Calculated properties

Q: What does r2SCAN+rVV10 give for Mg2AgGaSe4 in I-42m?
A: The E_form is -0.98 eV per atom.

Q: What does r2SCAN+rVV10 give for monoclinic Na₂H₂P₂O₇·6H₂O in C2/c, no. 15?
A: The E_form is -1.52 eV per atom.
As measured, Na2H2P2O7(H2O)6 (phase not stated) has a formation enthalpy of -1085.5 kcal/mol (298 K).

Task: estimate the r2SCAN+rVV10 result for tetragonal Ba₅Bi₂O₂ in P4/mmm, no. 123.
Answer: E_form -1.93 eV per atom

Task: estimate the r2SCAN meta-GGA result for monoclinic FrCm₂F₈ in C2/m, no. 12.
Answer: E_form -3.72 eV per atom

Q: What does r2SCAN meta-GGA give for rhombohedral Mg₂Sc₃TiS₈ in R3̄m, no. 166?
A: The E_form is -1.94 eV per atom.

Q: What does r2SCAN+rVV10 give for cubic perovskite SrSiO₃?
A: The E_form is -3.08 eV per atom.
In experiments on SrSiO3 (C2/c), the formation enthalpy is -1633.9 kJ/mol (298 K).

Q: What does OFR2 give for orthorhombic Mo₂C in Pbcn, no. 60?
A: The E_form is -0.17 eV per atom.
When it is measured, the formation enthalpy is -52.3 kJ/mol, or -0.181 eV/atom (orthorhombic, 298 K).

Q: What does HSE06 hybrid DFT give for tetragonal Ru₂Ir₃Ag in P4/mmm, no. 123?
A: The E_form is 0.13 eV per atom.